DFT results

[r2SCAN with HSE06 band edges] chalcopyrite CuBSe2 in I-42d, F on Se's site: ZPL for capture of a valence-band hole (initial charge state 0) = 1.23 eV, structural relaxation energy after a defect of charge 0 captures a hole = 0.40 eV, average phonon energy ⟨ħω⟩ for hole trapping at a defect of charge 0 = 44 meV, lower limit of the Huang-Rhys parameter for hole capture at q = 0 = 9.1, classical nonradiative hole-trapping barrier (defect charge 0 before capture) = 0.42 eV, PL band maximum ħω_max for radiative capture of a VBM hole in charge state 0 = 0.82 eV
[r2SCAN with HSE06 band edges] Ca3Al2Si3O12 garnet, point defect Mg(Al) (remark: further charges may be stable): ZPL energy for electron capture by the 0 charge state = 5.61 eV, Franck–Condon relaxation energy on electron trapping by the 0 charge state = 1.29 eV, mean phonon energy of the q → q − 1 electron-capture transition with q = 0 = 75 meV, lower bound to the Huang-Rhys S factor for electron capture at a centre in charge state 0 = 17.1, classical NMP barrier (e⁻ capture, initial charge state 0) = 3.63 eV, free-to-bound emission peak (radiative electron capture, initial q = 0) = 4.32 eV